{"compound": "Sc₅Pt₄Sn", "space_group": "P4/mmm", "method": "HSE06", "electronic DOS in a window of about ±0.2 eV centered on the Fermi energy [states/eV per atom]": 0.409}
{"compound": "a-SiAlScOxNy (Si:Al:Sc = 45:38:17, O:N = 65:35)", "method": "a learned potential", "ρ [g/cm3]": 2.987, "atomic number density [atoms/nm³]": 83.755, "mean coordination number (CN) of cations": 4.405}
{"compound": "chalcopyrite CuAlSe₂", "system": "Cu self-interstitial (Cuᵢ), growth conditions most conducive to defect formation", "method": "r2SCAN with HSE06 band edges", "formation energy (charge +1, Fermi level at VBM) [eV]": 0.51, "formation energy (charge 0, Fermi level at VBM) [eV]": 2.47, "formation energy (charge -1, Fermi level at VBM) [eV]": 4.45}
{"compound": "CsK3Na2Sb2", "space_group": "P3m1", "method": "r2SCAN+rVV10", "me* [m₀]": 0.18}
{"compound": "CmAlH6", "space_group": "R-3m", "method": "r2SCAN shifted to the HSE06 gap", "real part of the refractive index at 589 nm with the electric field perpendicular to c": 2.64, "refractive index along the c axis at 589 nm": 2.60}
{"compound": "NiGa₂GeO₆", "space_group": "C2/c", "system": "T = 300 K", "method": "r2SCAN+U", "κL,a [W/(m K)]": 18, "b-axis lattice thermal conductivity [W/(m K)]": 20, "lattice thermal conductivity κl in the c direction [W/(m K)]": 26}
{"compound": "(VₓAl₁₋ₓ)₂O₃ (x = 0.75)", "space_group": "C2/c", "system": "disordered solid solution", "method": "HSE06", "calculated bandgap [eV]": 2.31}
{"compound": "Sm2Si2O7", "space_group": "P-1", "method": "r2SCAN", "shear modulus G [GPa]": 42.3, "Young's modulus E [GPa]": 110, "ν": 0.30, "mass density [g/cm3]": 5.24, "B [GPa]": 83.7, "AU": 2.0, "measured": "density 5.1 g/cm³ (type F (triclinic), powder, 293 K, pycnometer)"}
{"compound": "Rb2TlRhBr6", "space_group": "Fm-3m", "method": "r2SCAN+rVV10", "closest Rh–Br contact distance [Å]": 2.49, "closest Tl–Br contact distance [Å]": 3.00, "closest Rb–Br contact distance [Å]": 3.89}
{"compound": "low quartz (SiO₂)", "system": "N–As complex (NO–AsSi)", "method": "HSE06", "net magnetic moment of the defect with charge +1 [μ_B]": 1, "net magnetic moment of the defect with charge 0 [μ_B]": 0}
{"compound": "DyPtF₇", "space_group": "P2₁/c", "method": "r2SCAN", "remark": "4f levels left out", "energy above hull (E_hull) [meV atom⁻¹]": 0.0, "mass density [g/cm3]": 6.51, "formation energy with SOC [eV atom⁻¹]": -2.875}
{"compound": "La3BO3N2", "space_group": "Pnma", "system": "F on O's site, site 4c at 0.47 0.25 0.11", "method": "r2SCAN with HSE06 band edges", "remark": "further charges may be stable", "E(+/0) - E_VBM [eV]": 2.13, "E_CBM - E(+/0) [eV]": 0.02}
{"compound": "B₆As₅Sb", "space_group": "Pm", "system": "neutral As vacancy defect (VAs) (site 4 of 5), supercell size: 48 atoms", "method": "r2SCAN", "net spin magnetic moment per cell [μ_B]": 1, "largest single-site spin moment (m_max) [μ_B]": 0.254}
{"compound": "Y3MnS6", "space_group": "Cmc21", "method": "r2SCAN", "electron effective mass along c [m₀]": 4.2, "me*[100] [m₀]": 4.7, "electron m* (∥ b) [m₀]": 42}
{"compound": "Sc4SeS5", "space_group": "C2/m", "system": "F on Se's site, in the growth that favours it most", "method": "r2SCAN with HSE06 band edges", "formation energy (charge +1, Fermi level at VBM) [eV]": 0.12, "formation energy (charge 0, Fermi level at VBM) [eV]": 1.09}
{"compound": "WRu₆Al₅(010)", "space_group": "Cmmm", "system": "terminated by Ru₂Al₂ over WRu₂Al", "method": "r2SCAN", "outward displacement of the outermost Al atoms relative to the slab centre [Å]": -0.03, "outward displacement of the outermost Ru atoms relative to the slab centre [Å]": -0.04}